r2SCAN run on Aurivillius-phase SrBi₄Ti₄O₁₅ in No. 36 finished: hydrostatic bulk modulus = 86.9 GPa
r2SCAN run on RhPdPt in No. 156 finished: hydrostatic bulk modulus = 207 GPa
r2SCAN run on Gd₂Bi₂O₇ in No. 227 finished: hydrostatic bulk modulus = 142 GPa
r2SCAN run on Ca₂FePt₄Ge₃ in No. 115 finished: hydrostatic bulk modulus = 101 GPa